Simulation summary

Within DFT (LDA), InAs (P4/nmm) is found to have a unit-cell volume of 91.31 Å³ and a number of formula units Z of 2.

Within DFT (r2SCAN), tetragonal SnP is found to have a unit-cell volume (Z = 2) of 89.60 Å³.

tetragonal SnCd₄Se₅ (I4̄) was studied in PET-OMAD-S (machine-learned potential), where its unit cell volume (Z = 2) equals 595.8 Å³.

tetragonal Nb₅W₄ (I4/mmm) was studied in OFR2, where its unit cell volume equals 300.5 Å³ and its number of formula units Z equals 2.

Within DFT (r2SCAN), LiCuGa2SeS3 (P1) is found to have a volume of the unit cell of 159.4 Å³, a number of atoms in the cell of 8 and a volume per atom of 19.92 Å³.

cubic MnH₂ (Fm3̄m) was studied in DFT (PBEsol), where its unit-cell volume equals 68.62 Å³ and its number of atoms in the cell equals 12.

MgHgSe2 (Pmn21) was studied in hybrid DFT (HSE06), where its unit cell volume equals 205.9 Å³ and its number of formula units Z equals 2.

monoclinic Ca₃Pt₂Ge₄ (C2/m) was studied in DFT (r2SCAN), where its conventional cell volume equals 380.2 Å³ and its number of atoms in the cell equals 18.

cubic CaCdAg₄ (F4̄3m) was studied in rSCAN, where its volume of the conventional unit cell (Z = 4) equals 489.2 Å³ and its volume per atom equals 20.38 Å³.

Within PET-OMAD-S (machine-learned potential), KScO2 (P4/nmm) is found to have a unit cell volume of 130.4 Å³ and a number of atoms in the cell of 8.

Within DFT (r2SCAN), triclinic Ga₇Sn₈RuF₄₀ (P1̄) is found to have a conventional cell volume (56 atoms) of 782.3 Å³ and a volume per atom of 13.97 Å³.

monoclinic La₂AcWO₆Cl₃ (P2₁/m) was studied in r²SCAN+rVV10, where its volume of the unit cell (Z = 2) equals 426.1 Å³ and its volume per atom equals 16.39 Å³.